First-principles data

crystal & space group & system & functional & antisite concentration at 1000 K from a cluster expansion fitted to a machine-learned potential [%] & energy of ordering from the cluster expansion of a machine-learned force field [meV/atom] \\
\hline
GaTi2TaO8 & P2/m & pair: Ta Ti & PET-MAD, in a cluster expansion on structures that the potential relaxed and DFT didn't & 63.6 & -4 \\